DFT results

CsCl-type RhIn in Pm-3m by PBEsol => unit-cell volume 32.43 Å³, number of atoms in the cell 2
trigonal Ge1 I1 K1 O6 in No. 149 by optB88-vdW => unit cell volume 139.0 Å³, number of formula units Z 1
B1 yttrium monosulfide by PBEsol => unit cell volume 162.1 Å³, number of formula units Z 4, volume per atom 20.26 Å³
cubic Cu2 Ga1 Mg3 in No. 227 by r2SCAN => unit cell volume 1577 Å³, number of formula units Z 16